Simulation summary

Crystal & Space group & Theory & Energy above the convex hull [meV atom⁻¹] & Cohesion energy [eV per atom] & N(E$_F$) [per eV per atom] & γ$_{bare}$ [mJ/(mol K²)] & Density ρ [g/cm3] & ΔE$_f$ with SOC [eV per atom] \\
\hline
Ge$_2$Ni$_3$Pt & P4mm, tetragonal & r2SCAN & 23 & 4.86 & 0.21 & 3.00 & 11.05 & -0.286 \\